| Crystal | Symmetry | Method | Result |
|---|---|---|---|
| Pt3Rh2Ni4 | C2/m | r2SCAN meta-GGA | Ni 3d orbital occupancy per atom 8.7; occupied Ni 3d band center relative to the Fermi level -2.20 eV; Rh 4d orbital occupancy per atom 8.2; occupied Rh 4d band center relative to the Fermi level -3.01 eV; Pt 5d orbital occupancy per atom 9.0; occupied Pt 5d band center relative to the Fermi level -3.81 eV |
| RePbO4I | Pmn21 | r2SCAN meta-GGA | O 2p orbital occupancy per atom 4.7; DOS-weighted average of E − E_VBM over occupied O 2p states -3.85 eV; I 5p orbital occupancy per atom 5.3; DOS-weighted average of E − E_VBM over occupied I 5p states -1.25 eV |
| RbGa3Se2O6F6 | P63mc | r2SCAN meta-GGA | Rb 4p orbital occupancy per atom 6.0; DOS-weighted average of E − E_VBM over occupied Rb 4p states -8.24 eV; Ga 4s orbital occupancy per atom 0.5; DOS-weighted average of E − E_VBM over occupied Ga 4s states -6.48 eV; Ga 4p orbital occupancy per atom 0.7; DOS-weighted average of E − E_VBM over occupied Ga 4p states -4.49 eV |
| CoVB3 | Cmcm | r2SCAN meta-GGA | V 3d orbital occupancy per atom 3.9; occupied V 3d band center relative to the Fermi level -3.37 eV; Co 3d orbital occupancy per atom 7.8; occupied Co 3d band center relative to the Fermi level -2.51 eV; B 2p orbital occupancy per atom 2.6; occupied B 2p band center relative to the Fermi level -6.05 eV |
| Fe4LaB4 | P42/n | r2SCAN meta-GGA | La 5d orbital occupancy per atom 2.2; occupied La 5d band center relative to the Fermi level -3.71 eV; La 4f orbital occupancy per atom 0.2; occupied La 4f band center relative to the Fermi level -2.55 eV; Fe 3d orbital occupancy per atom 6.7; occupied Fe 3d band center relative to the Fermi level -2.79 eV |
| BiTlP2S7 | P21/c | r2SCAN meta-GGA | P 3p orbital occupancy per atom 2.8; S 3p orbital occupancy per atom 4.5; DOS-weighted average of E − E_VBM over occupied S 3p states -2.30 eV |
| monoclinic Bi5O7I | - | r2SCAN+rVV10 | Bi 6s orbital occupancy per atom 1.7; DOS-weighted average of E − E_VBM over occupied Bi 6s states -8.17 eV; Bi 6p orbital occupancy per atom 1.5; DOS-weighted average of E − E_VBM over occupied Bi 6p states -3.27 eV; O 2p orbital occupancy per atom 5.0; DOS-weighted average of E − E_VBM over occupied O 2p states -2.37 eV |
| Sc2GeO5 | C2/c | r2SCAN meta-GGA | Sc 3d orbital occupancy per atom 1.1; DOS-weighted average of E − E_VBM over occupied Sc 3d states -2.18 eV; Ge 4s orbital occupancy per atom 0.5; DOS-weighted average of E − E_VBM over occupied Ge 4s states -6.51 eV; Ge 4p orbital occupancy per atom 1.0; DOS-weighted average of E − E_VBM over occupied Ge 4p states -3.70 eV |
| TlPd6Pa | P4/mmm | r2SCAN meta-GGA | Tl 6s orbital occupancy per atom 1.4; occupied Tl 6s band center relative to the Fermi level -7.00 eV; Tl 6p orbital occupancy per atom 1.8; occupied Tl 6p band center relative to the Fermi level -3.81 eV |
| MnRbAs | P4/nmm | r2SCAN+rVV10 | As 4p orbital occupancy per atom 4.6; DOS-weighted average of E − E_VBM over occupied As 4p states -2.20 eV |
| InBi2Te4 | R-3m | r2SCAN+rVV10 | Te 5s orbital occupancy per atom 1.8; occupied Te 5s band center relative to the Fermi level -11.27 eV; Te 5p orbital occupancy per atom 4.3; occupied Te 5p band center relative to the Fermi level -2.81 eV |
| Cu2RuY3 | P4/mmm | r2SCAN meta-GGA | Y 4d orbital occupancy per atom 2.2; occupied Y 4d band center relative to the Fermi level -2.02 eV; Ru 4d orbital occupancy per atom 7.5; occupied Ru 4d band center relative to the Fermi level -1.78 eV; Cu 3d orbital occupancy per atom 9.7; occupied Cu 3d band center relative to the Fermi level -3.20 eV |
| ZnCu3Ca2 | Fmmm | r2SCAN meta-GGA | Cu 3d orbital occupancy per atom 9.9; occupied Cu 3d band center relative to the Fermi level -3.00 eV; Zn 3d orbital occupancy per atom 10; occupied Zn 3d band center relative to the Fermi level -7.52 eV |
| MgAu8Ge2 | C2/m | r2SCAN meta-GGA | Au 5d orbital occupancy per atom 9.7; occupied Au 5d band center relative to the Fermi level -4.70 eV; Ge 4s orbital occupancy per atom 1.7; occupied Ge 4s band center relative to the Fermi level -8.37 eV; Ge 4p orbital occupancy per atom 2.8; occupied Ge 4p band center relative to the Fermi level -4.09 eV |
| Pt3Pd4V2 | C2/m | r2SCAN meta-GGA | V 3d orbital occupancy per atom 3.7; occupied V 3d band center relative to the Fermi level -2.04 eV; Pd 4d orbital occupancy per atom 9.2; occupied Pd 4d band center relative to the Fermi level -3.20 eV; Pt 5d orbital occupancy per atom 9.0; occupied Pt 5d band center relative to the Fermi level -3.47 eV |
| Pd2ThY | Amm2 | r2SCAN meta-GGA | Y 4d orbital occupancy per atom 1.8; occupied Y 4d band center relative to the Fermi level -2.16 eV; Th 6d orbital occupancy per atom 2.8; occupied Th 6d band center relative to the Fermi level -2.43 eV; Th 5f orbital occupancy per atom 0.5; occupied Th 5f band center relative to the Fermi level -2.21 eV |